DFT results

formula	space group	case	functional	remark	result
Cu2Te2Se	P-1	(1-10) surface	r2SCAN	-	surface energy σ 0.14 J/m²
ordered Rb0.5Na0.5InTe2	P4/mcc	-	r²SCAN+rVV10	-	theoretical density 5.30 g/cm^3; energy relative to competing phases 3 meV per atom; cohesion energy 2.97 eV atom⁻¹
interface of AlP with In0.125Ga0.875As0.4375P0.5625 grown on AlP(001)	-	-	HSE06 + spin-orbit coupling	-	CBM of In0.125Ga0.875As0.4375P0.5625 relative to AlP 0.552 eV; VBM of AlP relative to In0.125Ga0.875As0.4375P0.5625 -0.991 eV; theoretical band gap of AlP 2.250 eV; theoretical band gap of In0.125Ga0.875As0.4375P0.5625 1.810 eV
Au4Ag3Ge	I4/mmm	-	r2SCAN	-	perceptual lightness L* 87; colour parameter a* -2; b* 5; C* (CIELAB color) 6
Rh2FeCr	Pmmm	-	r2SCAN	-	ε″ (interband, 3 eV) 25; ε″ (interband, 5 eV) 6.2
Ga7Ni5Sc	C2	Sc_Ga⁰ center (next to 5 Ga, 5 Ni and 2 Sc), 26-site supercell, all Δμ = 0 relative to the elemental phases	LDA	doubtful: it includes the strain energy of another functional's geometry	defect formation enthalpy ΔHf -0.17 eV
interface of KTaO3 with LaScO3 grown on YLuO3(001)	-	-	a dielectric-dependent hybrid + spin-orbit coupling	-	VBM of KTaO3 relative to LaScO3 0.085 eV; theoretical band gap of KTaO3 3.610 eV; theoretical band gap of LaScO3 6.153 eV
CsYbSe2	P63/mmc	at 300 K	r²SCAN+rVV10	-	κph ∥ a 3.1 W/m·K; b-direction phonon thermal conductivity kph 3.1 W/m·K; lattice part of the thermal conductivity along c 2.0 W/m·K
Ca2WN3	P-1	-	r2SCAN	-	distance to the convex hull 99 meV per atom; cohesion energy 5.53 eV atom⁻¹; theoretical density 5.55 g/cm^3; DFT+SOC formation energy -1.109 eV atom⁻¹
Ir3ScB4	P63/m	Va_Ir⁰ center, Ir-rich limit	r2SCAN	-	formation energy without structural relaxation 3.75 eV; change in total magnetic moment 0.0 Bohr magnetons
RuMnNbSi	F-43m	-	r2SCAN	-	g(EF) 0.056 per eV per atom
CuLaBaTe2S	Cmcm	-	r²SCAN+rVV10	-	formation energy per atom -1.67 eV atom⁻¹